Simulation summary

- LaNi5P3 (space group No. 63): DFT (r2SCAN) bulk elastic modulus 173 GPa
- Mg5Ag2 (space group Ibam): DFT (r2SCAN) bulk elastic modulus 53 GPa
- Eu3Rh4Pb13 (space group No. 223): DFT (r2SCAN) bulk elastic modulus 65 GPa
- La2Ni2Si (space group No. 71): DFT (r2SCAN) bulk elastic modulus 71 GPa